DFT results

| formula | symmetry | system | functional | total magnetic moment change ΔM upon vacancy formation [Bohr magnetons] |
|---|---|---|---|---|
| hexagonal ordered W0.25Mo0.75Se2 | P63/mmc, no. 194 | neutral missing selenium atom (VSe) | r2SCAN+rVV10 | 0.00 |